Calculated properties

FrK₄Br₅ (francium potassium bromide) (Immm, orthorhombic) | HSE06 hybrid DFT | calculated band gap: 5.19 eV
chalcopyrite AgGaS2 (I-42d), +1.5% uniaxial strain along [001], other dimensions held | DD-r2SCANH | calculated band gap: 2.57 eV [experiment: unstrained AgGaS2 (chalcopyrite, I-42d): band gap 2.75 eV]
CaInO6I (P312) | B3LYP | calculated band gap: 4.16 eV
AgNi2VS4 (P-42m) | HSE06 hybrid DFT | calculated band gap: 1.45 eV
Hg₂F₅ (mercury fluoride) (P1̄, triclinic) | HSE06 hybrid DFT | calculated band gap: 1.65 eV
K2MnU2Se6 (C2/m) | HSE06 hybrid DFT | calculated band gap: 1.87 eV
Tm2S3 (Ia-3) | PBE0 (remark: 4f levels left out) | calculated band gap: 3.90 eV [experiment: Tm2S3 (cubic): band gap 2.43 eV]
In₅ICl₄ (C2/m, monoclinic) | HSE06 hybrid DFT | calculated band gap: 1.31 eV